First-principles data

Ga3PN2 [P-1] / RPBE (remark: doubtful: it includes the strain energy of another functional's geometry) / energy of mixing from GaP and GaN in the R-3m structure: 3.074 meV/atom